DFT results

Y2NpO6 (#136) was studied in r2SCAN, where its net spin moment equals 0.1 μ_B/atom.

Within r²SCAN+U, Na2LiMn(CO3)(PO4) (P21/m) is found to have a net spin moment of 0.0 μ_B/atom.

ordered MgTe0.75S0.25 (#25) was studied in r2SCAN, where its net spin moment equals 0.0 μ_B/atom.

Li3Ba2NbN4 (#9) was studied in HSE06, where its net spin moment equals 0.0 μ_B/atom.

Sc5Ag3 (P4/mmm) was studied in r2SCAN (remark: the magnetic order is undecided), where its net spin moment equals 0.0 μ_B/atom.

Within r2SCAN, NaReSiO6 (P2/c) is found to have a net spin moment of 0.0 μ_B/atom.

Within r2SCAN, V3FeGa2 (Cmmm) is found to have a net spin moment of 0.0 μ_B/atom.

Ti10O19 (P-1) was studied in r2SCAN, where its net spin moment equals 0.0 μ_B/atom.

Within r²SCAN+U, RaCrF6 (#12) is found to have a net spin moment of 0.2 μ_B/atom.

Within r²SCAN+rVV10, Sc6CrS8 (I4/mmm) (remark: the magnetic order is undecided) is found to have a net spin moment of 0.3 μ_B/atom.

Within r2SCAN, K2PbCu(NO2)6 (Fmmm) is found to have a net spin moment of 0.0 μ_B/atom.

MnScN2 (C2/m) was studied in r2SCAN (remark: the magnetic order is undecided), where its net spin moment equals 0.0 μ_B/atom.

Sr6Ga5 (Immm) was studied in r2SCAN, where its net spin moment equals 0.1 μ_B/atom.

BaTi10O20 (#2) was studied in r²SCAN+U, where its net spin moment equals 0.1 μ_B/atom.

tetragonal caesium azide (#140) was studied in r2SCAN, where its net spin moment equals 0.0 μ_B/atom.

FeIrAs4 (#10) was studied in r2SCAN, where its net spin moment equals 0.0 μ_B/atom.